Simulation summary

BaAg2PdF6 (space group C2/m), Sr_Ag center | r2SCAN with HSE06 band edges (remark: further charges may be stable) | zero phonon line (hole capture at charge 0): 1.75 eV | classical barrier to nonradiative capture (hole capture at charge 0): 0.03 eV
Co3Ge4(100) surface (space group C2/m), Ge-terminated, with Co beneath | r2SCAN | work function: 4.49 eV
K2AgAsO4 (space group I-4) | r2SCAN | nearest neighbours (As–O): 1.70 Å | nearest neighbours (Ag–O): 2.32 Å | nearest neighbours (K–O): 2.60 Å
V3SiS6 (space group P6_3/mcm) | r2SCAN | elastic constant (C11): 162 GPa | elastic constant (C12): 25.9 GPa | elastic constant (C13): 28.6 GPa | elastic constant (C33): 133 GPa | elastic constant (C44): 53.5 GPa
Ca2NiIr3Ge4 (space group P-4m2) | r2SCAN | plasma frequency: 3.95 eV | rms Fermi velocity: 4.40 ×10⁵ m/s | resistivity times mean free path: 15.2 ×10⁻¹⁶ Ω m² | lowest plasma frequency: 2.41 eV | highest plasma frequency: 4.53 eV | resistivity times mean free path along best axis: 11.9 ×10⁻¹⁶ Ω m²
ordered Cd0.5Zn0.5Se (space group P3m1) | r2SCAN | magnetic moment: 0.00 μB/atom
ordered CdS0.6Se0.2Te0.2 (space group R3m), under 2 GPa | r2SCAN | change in volume: -2.591 %
NiPt5(100) surface (space group P4/mmm), NiPt2-terminated, with 3 Pt beneath | r2SCAN | work function: 4.92 eV